Q: What does Stillinger-Weber (force field) give for CdZnSe2 in P-4m2?
A: The unit cell volume is 100.4 Å³ and the number of formula units Z is 1.

Q: What does PET-OMAD-S (machine-learned potential) give for In₂B₂AsSb₃ in Pmm2?
A: The unit cell volume is 190.3 Å³, the number of formula units Z is 1 and the volume per atom is 23.79 Å³.

Task: estimate the r2SCAN meta-GGA result for Nb₂CrSi₆ in C222.
Answer: unit cell volume 245.9 Å³ and number of formula units Z 2

Q: What does HSE06 hybrid DFT give for SrCa₃Po₄ in Pm-3m?
A: The unit cell volume (8 atoms) is 291.5 Å³.

Task: estimate the r2SCAN meta-GGA result for Sc₃CoRuGa₄ in P-6.
Answer: unit cell volume (9 atoms) 147.2 Å³

Q: What does DFT (PBEsol) give for FeCo3Ni4B4 in Amm2?
A: The unit cell volume is 203.1 Å³ and the number of atoms in the cell is 24.

Q: What does r2SCAN meta-GGA give for YInGaN₃ in P2₁?
A: The unit cell volume (12 atoms) is 176.2 Å³.

Q: What does r2SCAN meta-GGA give for NbF in P-1?
A: The unit cell volume (Z = 40) is 1194 Å³ and the volume per atom is 14.93 Å³.

Q: What does OFR2 give for CaBi2 in Cmcm?
A: The unit cell volume (Z = 4) is 361.6 Å³.

Task: estimate the r2SCAN+U result for CaAgCoF₆ in Pca2₁.
Answer: unit cell volume 932.4 Å³ and number of atoms in the cell 72

Task: estimate the MACE-MPA-0 (machine-learned potential) result for rutile NbO₂.
Answer: unit cell volume (6 atoms) 73.36 Å³

Q: What does r2SCAN meta-GGA give for KRu₂Ge₂ in I4/mmm?
A: The unit cell volume (Z = 2) is 202.1 Å³ and the volume per atom is 20.21 Å³.

Q: What does MACE-MPA-0 (machine-learned potential) give for BaSr₂ZrSn₂O₉ in P3m1?
A: The unit cell volume (Z = 1) is 216.1 Å³.

Task: estimate the DFT (PBEsol) result for NbTaCo3Ir in R3m.
Answer: unit cell volume (hexagonal axes) 236.1 Å³ and number of formula units Z 3

Task: estimate the MACE-MPA-0 (machine-learned potential) result for Ta₂MoN₃ in R32.
Answer: unit cell volume (hexagonal axes, 18 atoms) 191.1 Å³

Task: estimate the r2SCAN+rVV10 result for Sr₂Ca₂SbBr₅ in Immm.
Answer: unit cell volume 656.0 Å³ and number of formula units Z 2

Q: What does r2SCAN meta-GGA give for BaCuGe in P-6m2?
A: The unit cell volume (3 atoms) is 77.96 Å³.

Q: What does rev-vdW-DF2 give for SiS₂ in P2₁/c?
A: The unit cell volume (Z = 4) is 273.4 Å³ and the volume per atom is 22.78 Å³.

Task: estimate the r2SCAN+rVV10 result for La₂SnTe₃ in P2₁/m.
Answer: unit cell volume (12 atoms) 380.0 Å³

Task: estimate the AM05 result for Pt₆In₂N in Fm-3m.
Answer: unit cell volume (Z = 4) 549.0 Å³

Q: What does r2SCAN meta-GGA give for SmPt₃Ge in P4/nmm?
A: The unit cell volume is 186.0 Å³ and the number of formula units Z is 2.

Task: estimate the SCAN result for Tl₃PS₄ in Pnma.
Answer: unit cell volume 873.9 Å³, number of atoms in the cell 32 and volume per atom 27.31 Å³

Task: estimate the DFT (PBE) result for Eu₂Ir₃PtSi₄ in P-4m2.
Answer: unit cell volume (10 atoms) 173.3 Å³

Q: What does DFT (PBE) give for perovskite-type YRh₃B?
A: The unit cell volume (Z = 1) is 74.10 Å³.

Task: estimate the MACE-MPA-0 (machine-learned potential) result for CrBO₃ in R-3c.
Answer: unit cell volume (hexagonal axes) 270.2 Å³ and number of formula units Z 6

Q: What does DFT-LDA give for Na₂GaAlO₄ in I-4?
A: The unit cell volume is 193.5 Å³ and the number of atoms in the cell is 16.

Q: What does r2SCAN meta-GGA give for MnCu3Al4 in P4/mmm?
A: The unit cell volume (Z = 1) is 104.6 Å³.

Q: What does r2SCAN meta-GGA give for Be2SiO4 in R-3?
A: The unit cell volume (hexagonal axes, Z = 18) is 1109 Å³.

Task: estimate the HSE06 hybrid DFT result for NaIO₄ in P2₁/c.
Answer: unit cell volume (12 atoms) 153.4 Å³

Task: estimate the PET-OMat-S+D3(BJ) (machine-learned potential) result for Y₂ScInN₄ in C2/m.
Answer: unit cell volume 210.7 Å³ and number of atoms in the cell 16

Task: estimate the DFT (PBEsol) result for NbPdGa in P6₃/mmc.
Answer: unit cell volume (6 atoms) 92.18 Å³

Task: estimate the HSE06 hybrid DFT result for La₂Ni₂O₅ in C2/c.
Answer: unit cell volume (36 atoms) 458.1 Å³